Calculations on VOI2 (Imm2, orthorhombic) with r2SCAN+U+rVV10 yield a unit cell volume (Z = 2) of 204.2 Å³.

Calculations on BaSrAg4S4 (C2/m, monoclinic) with HSE yield a unit cell volume (20 atoms) of 467.5 Å³.